{"formula": "Li2Ti4O9", "sg": "No. 12", "xc": "HSE06 hybrid DFT", "static dielectric constant": 17.4}